Compound & Space group & System & Method & Result \\
\hline
rock-salt ZrN & Fm-3m & +3% biaxial strain in the (111) plane, other dimensions held & PBEsol & ρ0λ within the basal plane 6.915 10⁻¹⁶ Ω m²; product of resistivity and electron mean free path along the c direction 6.947 10⁻¹⁶ Ω m²; strain energy Es 37.76 meV atom⁻¹; average in-plane normal stress (+ tensile, − compressive) 16.10 GPa \\
RuPt & P-6m2 & - & r2SCAN & ρ0λ within the basal plane 5.360 10⁻¹⁶ Ω m²; product of resistivity and electron mean free path along the c direction 5.225 10⁻¹⁶ Ω m² \\
AsTe2 & P-3m1 & - & r2SCAN & ρ0λ within the basal plane 7.764 10⁻¹⁶ Ω m²; product of resistivity and electron mean free path along the c direction 6.545 10⁻¹⁶ Ω m² \\
fcc elemental silver & - & +3% biaxial strain in (111), no Poisson relaxation & PBEsol & ρ0λ within the basal plane 8.729 10⁻¹⁶ Ω m²; product of resistivity and electron mean free path along the c direction 8.493 10⁻¹⁶ Ω m²; strain energy Es 22.35 meV atom⁻¹; average in-plane normal stress (+ tensile, − compressive) 6.617 GPa \\
Ag3Cu & P4/mmm & - & PBEsol & ρ0λ within the basal plane 8.097 10⁻¹⁶ Ω m²; product of resistivity and electron mean free path along the c direction 9.310 10⁻¹⁶ Ω m² \\
SrCa2AuN & P4/mmm & - & PBEsol & ρ0λ within the basal plane 23.02 10⁻¹⁶ Ω m²; product of resistivity and electron mean free path along the c direction 23.01 10⁻¹⁶ Ω m²; Poisson's ratio from the Hill-averaged bulk and shear moduli 0.262; isotropic aggregate VP 4.194 km s⁻¹; polycrystalline shear wave velocity 2.382 km s⁻¹; ΘD (elastic) 276.1 K \\
PtRh2 & P-3m1 & - & r2SCAN & ρ0λ within the basal plane 3.537 10⁻¹⁶ Ω m²; product of resistivity and electron mean free path along the c direction 4.260 10⁻¹⁶ Ω m² \\
Ca2Zn2SiAs & P-6m2 & - & PBEsol & ρ0λ within the basal plane 15.06 10⁻¹⁶ Ω m²; product of resistivity and electron mean free path along the c direction 32.85 10⁻¹⁶ Ω m²; Poisson's ratio from the Hill-averaged bulk and shear moduli 0.261; isotropic aggregate VP 4.813 km s⁻¹; polycrystalline shear wave velocity 2.739 km s⁻¹; ΘD (elastic) 329.9 K \\
VRh2Pd & P4/mmm & - & PBEsol & ρ0λ within the basal plane 8.130 10⁻¹⁶ Ω m²; product of resistivity and electron mean free path along the c direction 9.155 10⁻¹⁶ Ω m²; Poisson's ratio from the Hill-averaged bulk and shear moduli 0.277; isotropic aggregate VP 6.342 km s⁻¹; polycrystalline shear wave velocity 3.523 km s⁻¹; ΘD (elastic) 490.8 K \\